Simulation summary

At the DFT (LDA) level, CuBi2TiO6 in P4mm (remark: another spin order may be lower) shows a magnetic moment of 1.00 μB per formula unit.

According to DFT-r2SCAN, MnCo₂Al₄ in I4/mmm has a magnetic moment of 1.30 μB per formula unit.

At the r2SCAN+U level, MgMnF6 in R-3 shows a magnetic moment of 3.00 μB per formula unit.

According to DFT-r2SCAN, YbAgS₂ in I4₁/amd has a magnetic moment of 0.67 μB per formula unit.

According to DFT-r2SCAN, ScZrN in P3m1 has a magnetic moment of 0.00 μB per formula unit.

At the r2SCAN+rVV10 level, Ba₃Mg₄Ag₂ in I4/mcm (remark: the magnetic order is undecided) shows a magnetic moment of 0.61 μB per formula unit.

At the PW91 level, TiCrSb2 in P-3m1 (remark: doubtful; another spin order may be lower) shows a magnetic moment of 2.10 μB per formula unit.

According to r2SCAN+U, ZrV₁₀O₁₆ in C222 has a magnetic moment of 0.00 μB per formula unit.